tetragonal Ga₅Ir₄Ni (space group P4/mmm) was studied in DFT (r2SCAN), where its density of states at the Fermi energy including spin-orbit interaction equals 0.34 per eV per atom.
tetragonal PuTlO (space group P4/nmm) was studied in DFT (r2SCAN), where its density of states at the Fermi energy including spin-orbit interaction equals 0.77 per eV per atom.
tetragonal Ni₁₅HfSi₄ (space group P4/mmm) was studied in DFT (r2SCAN), where its density of states at the Fermi energy including spin-orbit interaction equals 0.46 per eV per atom and its cohesion energy calculated with SO coupling equals 5.09 eV per atom.
Within DFT (r2SCAN), orthorhombic NpSi (space group Cmcm) is found to have a density of states at the Fermi energy including spin-orbit interaction of 0.74 per eV per atom.